crystal  space group  system  theory  result  expt.
trigonal MoZrSe3Te  P3m1, trigonal  -  rVV10  lowest optical phonon frequency at Γ (imaginary shown as negative) 17.95 1/cm  -
monoclinic Ga2Lu2P2SbAs  P2, monoclinic  keeping the In2Ga2P2SbAs lattice  r2SCAN meta-GGA  lowest optical phonon frequency at Γ (imaginary shown as negative) 18.87 1/cm  -
tetragonal Ga2CuAgSe4  I-42m, tetragonal  keeping the AgCuAl2Se4 lattice  vdW-DF-cx  lowest optical phonon frequency at Γ (imaginary shown as negative) 22.74 1/cm  -
monoclinic ZrO2  C2/m, monoclinic  -  r2SCAN meta-GGA  lowest optical phonon frequency at Γ (imaginary shown as negative) 98.77 1/cm; mean phonon thermal conductivity κ_ph at a temperature of 300 K 9.120 W m⁻¹ K⁻¹; lattice thermal conductivity (κ_xx + κ_yy + κ_zz)/3 at 300 K with one isotope per element 9.175 W m⁻¹ K⁻¹  ZrO2 (phase not stated): thermal conductivity 2 W/(m K) (ceramic, stabilised)
Hf2In2N  R-3m  at 4 GPa  DFT (PBEsol)  lowest optical phonon frequency at Γ (imaginary shown as negative) 55.28 1/cm  -
monoclinic ordered PbS0.25Te0.75  C2/m, monoclinic  -  r2SCAN meta-GGA  lowest optical phonon frequency at Γ (imaginary shown as negative) -25.90 1/cm  -
monoclinic Al2TeSSe  Cc, monoclinic  -  DFT (PBEsol)  lowest optical phonon frequency at Γ (imaginary shown as negative) 49.34 1/cm; mean electronic dielectric constant ε_∞ 5.739; static refractive index n(0) averaged over directions 2.396  -
InGaPAs  P3m1  -  DFT (PBEsol)  lowest optical phonon frequency at Γ (imaginary shown as negative) 33.27 1/cm  -
Hf2V3Ni  R-3m  -  PET-OMat-S (machine-learned potential)  lowest optical phonon frequency at Γ (imaginary shown as negative) 120.3 1/cm  -
tetragonal PtCu2Ag  I-4m2, tetragonal  -  DFT (PBEsol)  lowest optical phonon frequency at Γ (imaginary shown as negative) 134.5 1/cm; ρ_ph(300 K) in the ab plane 3.298 uOhm cm; c-axis ρ_e-ph at 300 K 3.303 uOhm cm; electron-phonon mass enhancement parameter λ 0.125; electron mean free path (EMFP) at 300 K 29.78 nm  -
tetragonal AgLaSi  I41md, tetragonal  (001) in-plane biaxial strain of +2.4%, no out-of-plane cell relaxation  r2SCAN meta-GGA  lowest optical phonon frequency at Γ (imaginary shown as negative) 60.96 1/cm  -
monoclinic Al6WNbNi4  C2/m, monoclinic  keeping the Ti4NbWAl6 lattice  r2SCAN meta-GGA  lowest optical phonon frequency at Γ (imaginary shown as negative) 14.72 1/cm  -